DFT results

HSE06 with spin–orbit coupling predicts that MgSe/InP on InP(110) (remark: this method failed a lab check: barrier for electrons) has a conduction band discontinuity ΔE_c (positive if higher in the second layer) of -0.768 eV.
HSE06 with spin–orbit coupling gives the GaAs0.75Sb0.25/Al0.9375Ga0.0625As0.4375Sb0.5625 interface on InP(001) a conduction band discontinuity ΔE_c (positive if higher in the second layer) of 0.605 eV, a valence band discontinuity ΔE_v (positive if higher in the first layer) of 0.277 eV, a theoretical energy gap of the first layer of 0.600 eV and a theoretical energy gap of the second layer of 1.48 eV.
HSE06 with spin–orbit coupling predicts that the GaAs/GaP0.5625Sb0.4375 interface on GaAs(001) has a conduction band discontinuity ΔE_c (positive if higher in the second layer) of 0.356 eV, a valence band discontinuity ΔE_v (positive if higher in the first layer) of -0.317 eV, a theoretical energy gap of the first layer of 1.30 eV and a theoretical energy gap of the second layer of 1.34 eV.
HSE06 with spin–orbit coupling gives Zn0.25Cd0.75Se/MgSe on Zn0.25Cd0.75Se(001) a conduction band discontinuity ΔE_c (positive if higher in the second layer) of 1.12 eV, a valence band discontinuity ΔE_v (positive if higher in the first layer) of 0.809 eV, a theoretical energy gap of the first layer of 1.54 eV and a theoretical energy gap of the second layer of 3.47 eV.
HSE06 with spin–orbit coupling gives the In0.3125Ga0.6875As/AlAs interface on GaAs(001) a conduction band discontinuity ΔE_c (positive if higher in the second layer) of 0.400 eV, a valence band discontinuity ΔE_v (positive if higher in the first layer) of 0.693 eV, a theoretical energy gap of the first layer of 0.878 eV and a theoretical energy gap of the second layer of 1.971 eV.
HSE06 with spin–orbit coupling gives the In0.875Ga0.125As/In0.25Al0.75As0.5Sb0.5 interface on In0.375Al0.625As(001) a conduction band discontinuity ΔE_c (positive if higher in the second layer) of 1.03 eV, a valence band discontinuity ΔE_v (positive if higher in the first layer) of -0.0819 eV, a theoretical energy gap of the first layer of 0.376 eV and a theoretical energy gap of the second layer of 1.32 eV.
HSE06 with spin–orbit coupling gives In0.1875Ga0.8125As0.4375P0.5625/In0.4375Ga0.5625As0.25P0.75 on GaAs(001) a conduction band discontinuity ΔE_c (positive if higher in the second layer) of -0.081 eV, a valence band discontinuity ΔE_v (positive if higher in the first layer) of 0.079 eV, a theoretical energy gap of the first layer of 1.650 eV and a theoretical energy gap of the second layer of 1.648 eV.
HSE06 with spin–orbit coupling predicts that In0.625Ga0.375As0.5P0.5/InP on InP(001) has a conduction band discontinuity ΔE_c (positive if higher in the second layer) of 0.126 eV, a valence band discontinuity ΔE_v (positive if higher in the first layer) of 0.279 eV, a theoretical energy gap of the first layer of 0.980 eV and a theoretical energy gap of the second layer of 1.384 eV.
HSE06 with spin–orbit coupling gives the Si/Si0.3125Ge0.6875 interface on Si0.84375Ge0.15625(001) a conduction band discontinuity ΔE_c (positive if higher in the second layer) of 0.341 eV, a valence band discontinuity ΔE_v (positive if higher in the first layer) of -0.641 eV, a theoretical energy gap of the first layer of 1.027 eV and a theoretical energy gap of the second layer of 0.727 eV.
HSE06 with spin–orbit coupling gives the In0.75Ga0.25As0.4375P0.5625/In0.5Al0.5As interface on InP(001) a conduction band discontinuity ΔE_c (positive if higher in the second layer) of 0.370 eV, a valence band discontinuity ΔE_v (positive if higher in the first layer) of 0.0602 eV, a theoretical energy gap of the first layer of 0.999 eV and a theoretical energy gap of the second layer of 1.43 eV.
HSE06 with spin–orbit coupling predicts that Al0.0625Ga0.9375N/In0.0625Al0.9375N on GaN(0001) has a conduction band discontinuity ΔE_c (positive if higher in the second layer) of 0.897 eV, a theoretical energy gap of the first layer of 3.346 eV and a theoretical energy gap of the second layer of 4.718 eV.
HSE06 with spin–orbit coupling predicts that the In0.5Ga0.5As/AlAs0.5Sb0.5 interface on InP(001) has a conduction band discontinuity ΔE_c (positive if higher in the second layer) of 0.865 eV, a valence band discontinuity ΔE_v (positive if higher in the first layer) of 0.0495 eV, a theoretical energy gap of the first layer of 0.652 eV and a theoretical energy gap of the second layer of 1.57 eV.
a dielectric-dependent hybrid with spin–orbit coupling gives the β-In0.5Ga1.5O3/β-Al0.25In0.25Ga1.5O3 interface on β-Al0.25In0.25Ga1.5O3(001) a conduction band discontinuity ΔE_c (positive if higher in the second layer) of 0.294 eV, a theoretical energy gap of the first layer of 4.58 eV and a theoretical energy gap of the second layer of 4.93 eV.
a dielectric-dependent hybrid with spin–orbit coupling gives the β-Al1.25In0.5Ga0.25O3/β-Ga2O3 interface on β-Ga2O3(−201) a conduction band discontinuity ΔE_c (positive if higher in the second layer) of -0.624 eV, a theoretical energy gap of the first layer of 5.586 eV and a theoretical energy gap of the second layer of 5.050 eV.
HSE06 with spin–orbit coupling gives In0.4375Al0.5625P/Zn0.75Mg0.25S0.25Se0.75 on Ge(110) (remark: this method failed a lab check: barrier for electrons) a conduction band discontinuity ΔE_c (positive if higher in the second layer) of -0.0295 eV.
HSE06 with spin–orbit coupling gives the In0.6875Al0.3125As/InAs0.9375P0.0625 interface on InAs(001) a conduction band discontinuity ΔE_c (positive if higher in the second layer) of -0.365 eV, a valence band discontinuity ΔE_v (positive if higher in the first layer) of -0.043 eV, a theoretical energy gap of the first layer of 0.749 eV and a theoretical energy gap of the second layer of 0.340 eV.